YRhB₄ (I4/mmm) / r2SCAN meta-GGA / volume-normalised absorption cross-section of a small spherical particle in water over 400–700 nm: 15 μm²/μm³ / volume-normalised absorption cross-section of a small spherical particle in water over 700–1350 nm: 5.1 μm²/μm³
Th₂CuC₂ (I4/mmm) / r2SCAN meta-GGA / volume-normalised absorption cross-section of a small spherical particle in water over 400–700 nm: 14 μm²/μm³ / volume-normalised absorption cross-section of a small spherical particle in water over 700–1350 nm: 6.3 μm²/μm³
AuZn₁₁In (C2/m) / r2SCAN meta-GGA / volume-normalised absorption cross-section of a small spherical particle in water over 400–700 nm: 5.5 μm²/μm³ / volume-normalised absorption cross-section of a small spherical particle in water over 700–1350 nm: 1.5 μm²/μm³
MgZn₃Al₁₂ (P4/mmm) / r2SCAN meta-GGA / volume-normalised absorption cross-section of a small spherical particle in water over 400–700 nm: 3.4 μm²/μm³ / volume-normalised absorption cross-section of a small spherical particle in water over 700–1350 nm: 1.2 μm²/μm³
BaPt₂Sn₂ (P4/nmm) / r2SCAN meta-GGA / volume-normalised absorption cross-section of a small spherical particle in water over 400–700 nm: 30 μm²/μm³ / volume-normalised absorption cross-section of a small spherical particle in water over 700–1350 nm: 5.3 μm²/μm³
CeU₂O₆ (Immm) / r²SCAN+U / volume-normalised absorption cross-section of a small spherical particle in water over 400–700 nm: 2.2 μm²/μm³ / volume-normalised absorption cross-section of a small spherical particle in water over 700–1350 nm: 3.4 μm²/μm³
Er₂NiSn₆ (Cmmm) / r2SCAN meta-GGA / volume-normalised absorption cross-section of a small spherical particle in water over 400–700 nm: 13 μm²/μm³ / volume-normalised absorption cross-section of a small spherical particle in water over 700–1350 nm: 4.2 μm²/μm³
TaNiIrPt (I-4m2) / r2SCAN meta-GGA / volume-normalised absorption cross-section of a small spherical particle in water over 400–700 nm: 8.0 μm²/μm³ / volume-normalised absorption cross-section of a small spherical particle in water over 700–1350 nm: 5.4 μm²/μm³
La₂RuIr₃Si₄ (P-4m2) / r2SCAN meta-GGA / volume-normalised absorption cross-section of a small spherical particle in water over 400–700 nm: 16 μm²/μm³ / volume-normalised absorption cross-section of a small spherical particle in water over 700–1350 nm: 6.4 μm²/μm³
HfMnGe (I4/mmm) / r2SCAN meta-GGA / volume-normalised absorption cross-section of a small spherical particle in water over 400–700 nm: 13 μm²/μm³ / volume-normalised absorption cross-section of a small spherical particle in water over 700–1350 nm: 6.3 μm²/μm³
FeCu3 (P-6m2) / r2SCAN meta-GGA / volume-normalised absorption cross-section of a small spherical particle in water over 400–700 nm: 18 μm²/μm³ / volume-normalised absorption cross-section of a small spherical particle in water over 700–1350 nm: 4.5 μm²/μm³
MgZn₃ (Pmmn) / r2SCAN meta-GGA / volume-normalised absorption cross-section of a small spherical particle in water over 400–700 nm: 7.1 μm²/μm³ / volume-normalised absorption cross-section of a small spherical particle in water over 700–1350 nm: 2.7 μm²/μm³
TiRuPt (Amm2) / r2SCAN meta-GGA / volume-normalised absorption cross-section of a small spherical particle in water over 400–700 nm: 7.5 μm²/μm³ / volume-normalised absorption cross-section of a small spherical particle in water over 700–1350 nm: 3.4 μm²/μm³
YPt₂Cu₃ (P6/mmm) / r2SCAN meta-GGA / volume-normalised absorption cross-section of a small spherical particle in water over 400–700 nm: 20 μm²/μm³ / volume-normalised absorption cross-section of a small spherical particle in water over 700–1350 nm: 5.1 μm²/μm³
Y₂CuSi₃ (Fmmm) / r2SCAN meta-GGA / volume-normalised absorption cross-section of a small spherical particle in water over 400–700 nm: 15 μm²/μm³ / volume-normalised absorption cross-section of a small spherical particle in water over 700–1350 nm: 4.6 μm²/μm³
LaNiAs₂ (Cmcm) / r2SCAN meta-GGA / volume-normalised absorption cross-section of a small spherical particle in water over 400–700 nm: 15 μm²/μm³ / volume-normalised absorption cross-section of a small spherical particle in water over 700–1350 nm: 6.3 μm²/μm³